DFT results

At the r2SCAN+U level, Lu2Cr2O7 (space group P41212) shows a unit cell volume of 557.5 Å³, a number of atoms in the cell of 44 and a volume per atom of 12.67 Å³.
At the DFT-r2SCAN level, CaVNiAs2 (space group I-4m2) shows a volume of the unit cell of 183.8 Å³ and a number of atoms in the cell of 10.
According to DFT-r2SCAN, Sc3Zr2N4 (space group C2/m) has a unit cell volume of 235.1 Å³ and a number of formula units Z of 2.
According to SevenNet-0 (machine-learned potential), Ti4V2CN (space group P-3m1) has a cell volume V (Z = 1) of 106.8 Å³.
At the DFT-PBEsol level, scheelite-type lead molybdate shows a cell volume (Z = 4) of 353.8 Å³ and a volume per atom of 14.74 Å³.
According to DFT-PBEsol, Si4C (space group C2/m) has a volume of the unit cell (Z = 4) of 321.5 Å³.
According to r2SCAN+rVV10, Ag2CdGeTe2S2 (space group C2) has a cell volume (16 atoms) of 425.8 Å³.
According to DFT-r2SCAN, LiOsO3 (lithium osmate) (space group Pmma) has a cell volume V (Z = 2) of 104.5 Å³ and a volume per atom of 10.45 Å³.
At the DFT-HSE06 level, PdHf2O6 (space group Pnma) shows a conventional cell volume of 400.7 Å³ and a number of atoms in the cell of 36.
According to r2SCAN+rVV10, layered perovskite Rb2NiF4 has a unit-cell volume of 223.6 Å³ and a number of formula units Z of 2.
At the DFT-PBEsol level, TaCoNi2Al2 (space group Amm2) shows a conventional cell volume of 151.1 Å³, a number of formula units Z of 2 and a volume per atom of 12.59 Å³.
At the EAM (force field) level, Mg4AgAu3 (space group Im-3m) shows a cell volume V (Z = 2) of 307.4 Å³.